Calculated properties

Compound	Symmetry	Case	Theory	Remark	Energy of defect formation with the Fermi level at the gap centre [eV]
K1 La1 S2	R-3m, No. 166	missing K atom (v(K)), growth conditions most conducive to defect formation	r2SCAN+rVV10 with HSE06 band edges	further charges may be stable	0.85
H2 O3 P1 Rb1	P21/c, No. 14	F substitutional on O (F(O)), 4e site (0.45, 0.51, 0.85), in equilibrium with the decomposition products of the host	r2SCAN with HSE06 band edges	further charges may be stable	1.20
Cu3N	Pm-3m	Ag on Cu's site, in equilibrium with the phases into which the crystal would decompose	r2SCAN with HSE06 band edges	-	0.79
Cu2MgSnSe4	I-4	Mg on Sn's site, in the growth that favours it most	r2SCAN with HSE06 band edges	further charges may be stable	1.63
Ge1 S1	P21/m, No. 11	missing S atom (v(S)), growth conditions most conducive to defect formation	r2SCAN+rVV10 with HSE06 band edges	further charges may be stable; The perfect crystal gains by a distortion that a defect or a carrier set off in another calculation, so it is probably unstable at 0 K, and these numbers are for the undistorted form	1.32
SrThBr6	Pmma	interstitial Sr, in the growth that favours it most	r2SCAN+rVV10 with HSE06 band edges	further charges may be stable	-1.10
Hg1 Mg2 Se3	Cc, No. 9	La substitutional on Hg (La(Hg)), growth conditions most conducive to defect formation	r2SCAN+rVV10 with HSE06 band edges	further charges may be stable	1.28
Sb2S3	C2/m	interstitial H, in the growth that favours it most	r2SCAN+rVV10 with HSE06 band edges	-	0.84
Mo1 Te2	P-6m2, No. 187	missing Mo atom (v(Mo)), 2g (0, 0, 0.25), in the defect's most favourable growth limit	r2SCAN+rVV10 with HSE06 band edges	further charges may be stable	2.62
MgCdTe2	P3m1	interstitial H, in the growth that favours it most	r2SCAN+rVV10 with HSE06 band edges	-	1.96
Al2 Te4 Zn1	I-4, No. 82	Te-on-Zn antisite (Te(Zn)), growth conditions most conducive to defect formation	r2SCAN+rVV10 with HSE06 band edges	-	1.40
F2 O3 Sr2 Ti1	P4/nmm, No. 129	N substitutional on O (N(O)), Wyckoff position 4f (0.75, 0.25, 0.29), growth conditions most favorable for the defect	r2SCAN with HSE06 band edges	further charges may be stable	1.74
4H-SnS2	P63mc, No. 186	missing Sn atom (v(Sn)), growth conditions most conducive to defect formation	r2SCAN+rVV10 with HSE06 band edges	-	2.40
Cs2 F6 Zr1	P-3m1, No. 164	F self-interstitial (F(i)), growth conditions most conducive to defect formation	r2SCAN with HSE06 band edges	-	-0.12
alpha-YSF	-	Mg substitutional on Y (Mg(Y)), growth conditions most conducive to defect formation	r2SCAN with HSE06 band edges	further charges may be stable	1.37
kesterite-type Ag2ZnGeS4	-	Ag-on-Zn antisite (Ag(Zn)), growth conditions most conducive to defect formation	r2SCAN with HSE06 band edges	further charges may be stable	0.12
Hf3 N2 O3	Cm, No. 8	missing N atom (v(N)), Wyckoff position 2a at (0.16, 0, 0.51), chemical potentials most favourable to the defect	r2SCAN with HSE06 band edges	further charges may be stable	1.61
tetragonal SrMoO4	-	H at an interstitial site (H(i)), growth conditions most conducive to defect formation	r2SCAN with HSE06 band edges	-	0.71
NaLi3SiO4	I41/a	Li on Si's site, in the growth that favours it most	r2SCAN with HSE06 band edges	-	1.73
pyrite-type MgTe2	-	missing Mg atom (v(Mg)), growth conditions most conducive to defect formation	r2SCAN+rVV10 with HSE06 band edges	further charges may be stable	0.81
ordered Mg0.8Cd0.2S	I-4m2, No. 119	F substitutional on S (F(S)), Wyckoff position 4f (0, 0.5, 0.05), growth conditions most favorable for the defect	r2SCAN with HSE06 band edges	-	1.11
AgZn2GaO4	I-42m	Si on Ga's site, in equilibrium with the phases into which the crystal would decompose	r2SCAN with HSE06 band edges	further charges may be stable	-0.27
Ca1 Ga2 P2	P63/mmc, No. 194	Se substitutional on P (Se(P)), growth conditions most conducive to defect formation	r2SCAN with HSE06 band edges	further charges may be stable	1.96
Ag2CdGeTe3Se	Cm	interstitial H, in the growth that favours it most	r2SCAN+rVV10 with HSE06 band edges	further charges may be stable	1.48